Compound, Symmetry, Method, Result
tetragonal NaCuO, I4/mmm, DFT-PBEsol, cell volume 359.0 Å³; number of formula units Z 8; volume per atom 14.96 Å³
ZrW2AlC2, P63/mmc, DFT-r2SCAN, volume of the unit cell (12 atoms) 156.8 Å³; volume per atom 13.06 Å³
hexagonal SrRh2, P63/mmc, DFT-r2SCAN, unit cell volume 227.4 Å³; number of formula units Z 4
tetragonal Li2Pd7Pt5Cd2, I-42m, DFT-r2SCAN, volume of the unit cell 482.8 Å³; number of atoms in the cell 32
monoclinic AlNbO4, P2/c, SOGGA, volume of the unit cell (Z = 2) 119.5 Å³; volume per atom 9.959 Å³
monoclinic SrCa2GeI2, C2/m, r2SCAN+rVV10, volume of the unit cell 841.9 Å³; number of formula units Z 4; volume per atom 35.08 Å³
cubic Rh2CuSi, Fm-3m, PET-MAD-S 1.6 (machine-learned potential), unit cell volume 197.7 Å³; number of formula units Z 4
hexagonal Nb4Au3, P6/mmm, r2SCAN+rVV10, unit cell volume 123.6 Å³; number of atoms in the cell 7
barium monoferrite (BaFe2S4), I4/m, DFT-PBE, cell volume V (Z = 2) 313.8 Å³
lithium azide (LiN3), -, PET-OMat-S (machine-learned potential), unit cell volume (8 atoms) 88.95 Å³; volume per atom 11.12 Å³
tetragonal LaYV2O8, I-4, DFT-r2SCAN, cell volume V (Z = 2) 302.9 Å³
monoclinic H4TeO5, C2/c, DFT-HSE06, volume of the unit cell (40 atoms) 388.8 Å³
zabuyelite (Li2CO3), C2/c, SevenNet-0 (machine-learned potential), conventional cell volume 247.7 Å³; number of formula units Z 4
orthorhombic HfSiCSn, Pmm2, DFT-PBE, unit cell volume 74.15 Å³; number of atoms in the cell 4
hexagonal Co2Si, P63/mmc, GFN1-xTB (tight binding), unit-cell volume (6 atoms) 65.47 Å³
Rh4Bi4Se3S, R3, DFT-HSE06, unit cell volume (hexagonal axes) 735.3 Å³; number of formula units Z 3; volume per atom 20.43 Å³
tetragonal Mg6AgAl, I4/mmm, DFT-r2SCAN, unit cell volume (16 atoms) 330.3 Å³; volume per atom 20.64 Å³
MgScCu3Ag, R3m, r2SCAN+D3(BJ)-ATM+SOC, cell volume V (hexagonal axes) 275.5 Å³; number of atoms in the cell 18
monoclinic BaV3O8, P21/m, r2SCAN+U+rVV10, volume of the unit cell (Z = 2) 317.3 Å³
chalcopyrite CdSiAs2, -, DFT-PBEsol, volume of the conventional unit cell (Z = 4) 380.0 Å³; volume per atom 23.75 Å³
NaLa2TaO6, P21/c, DFT-r2SCAN, conventional cell volume (Z = 2) 277.3 Å³
orthorhombic BiCdS2Cl, Pnma, r2SCAN+rVV10, unit-cell volume 471.4 Å³; number of formula units Z 4
MgZr6Al, Amm2, DFT-PBEsol, cell volume V 1004 Å³; number of formula units Z 6
tetragonal Eu2ZnGe2OS6, P-421m, B3LYP, conventional cell volume 577.2 Å³; number of formula units Z 2